Cs2 O6 Po1 U1 [Fm-3m] by r2SCAN → magnetic moment 0.00 μB/formula unit